Crystal  Symmetry  Theory  Result
Ga4B3As7  No. 160  PET-OMAD-S+D3(BJ) (machine-learned potential)  cell volume V (hexagonal axes) 761.7 Å³; number of formula units Z 3
Cu2MgSnTe4  I-42m  r2SCAN+rVV10  cell volume V (16 atoms) 472.3 Å³
RhNaRb2F6  No. 225  PET-OMAD-S (machine-learned potential)  cell volume V (40 atoms) 611.1 Å³; volume per atom 15.28 Å³
Cr2W  No. 227  DFT-HSE06  cell volume V 304.9 Å³; number of atoms in the cell 24; volume per atom 12.70 Å³
CuAg2O2  No. 71  DFT-HSE06  cell volume V (Z = 2) 136.3 Å³
K10Se4S  No. 87  r2SCAN+rVV10  cell volume V 1086 Å³; number of formula units Z 2
AlBa3O4F  No. 140  SevenNet-l3i5 (machine-learned potential)  cell volume V 625.7 Å³; number of formula units Z 4
Sc2Mn3Si  C2  DFT-r2SCAN  cell volume V 197.3 Å³; number of atoms in the cell 12; volume per atom 16.44 Å³
YBe2  Fd-3m  DFT-r2SCAN  cell volume V 365.0 Å³; number of formula units Z 8
Al8YLi4  No. 139  DFT-PBE  cell volume V (Z = 2) 465.1 Å³
Hf5B6  Cmmm  DFT-r2SCAN  cell volume V (22 atoms) 265.8 Å³
VScSb  No. 63  r2SCAN+rVV10  cell volume V 505.2 Å³; number of formula units Z 8
Pb2Rb2O3  No. 199  r2SCAN+rVV10  cell volume V 649.3 Å³; number of atoms in the cell 28
SnSiO4  No. 150  rigid-ion Morse (force field)  cell volume V 495.3 Å³; number of formula units Z 4
cubic strontium tin oxide  -  rigid-ion Morse (force field)  cell volume V (Z = 1) 67.32 Å³
LiAlC2O6  No. 148  r2SCAN+U  cell volume V (hexagonal axes, 30 atoms) 260.1 Å³
Ge3Te2Se  No. 156  r2SCAN+rVV10  cell volume V (6 atoms) 153.7 Å³
ZnCd2S2Se  No. 119  PET-OMat-S (machine-learned potential)  cell volume V 302.0 Å³; number of formula units Z 2
Co2FeTi3  No. 164  DFT-r2SCAN  cell volume V 159.2 Å³; number of atoms in the cell 12; volume per atom 13.27 Å³
Pt2NbMg  No. 123  HSEsol  cell volume V 61.60 Å³; number of formula units Z 1; volume per atom 15.40 Å³
cadmium diarsenide  No. 98  DFT-PBEsol  cell volume V 296.0 Å³; number of formula units Z 4
NiTa2  No. 69  DFT-PBEsol  cell volume V 181.8 Å³; number of formula units Z 4
RuTl2Cl2Br4  No. 12  SevenNet-l3i5 (machine-learned potential)  cell volume V 555.2 Å³; number of atoms in the cell 18
InCuSeS  No. 24  DFT-r2SCAN  cell volume V (Z = 4) 365.3 Å³
MgAg2I4  No. 111  TM  cell volume V 250.7 Å³; number of atoms in the cell 7; volume per atom 35.81 Å³
willemite-II trisilicon tetranitride  -  SevenNet-l3i5+D3(BJ) (machine-learned potential)  cell volume V (28 atoms) 268.0 Å³
Sn4NiIr  No. 123  DFT-HSE06  cell volume V 123.1 Å³; number of atoms in the cell 6
W3C2  Amm2  DFT-r2SCAN  cell volume V (Z = 8) 463.6 Å³
HgCuAgSiSe4  No. 82  PET-OMAD-S (machine-learned potential)  cell volume V (16 atoms) 375.6 Å³
Ru3TiSc2  No. 164  PET-OMat-S (machine-learned potential)  cell volume V (Z = 1) 94.94 Å³
LaPt2GeGa  Pmm2  PET-MAD-S 1.6 (machine-learned potential)  cell volume V 194.6 Å³; number of formula units Z 2
VPt8  I4/mmm  r2SCAN+rVV10  cell volume V 266.5 Å³; number of formula units Z 2; volume per atom 14.80 Å³